First-principles data

Calculations on rhombohedral RbICl6 (space group R-3m) with revM11 yield a calculated band-gap energy of 6.83 eV.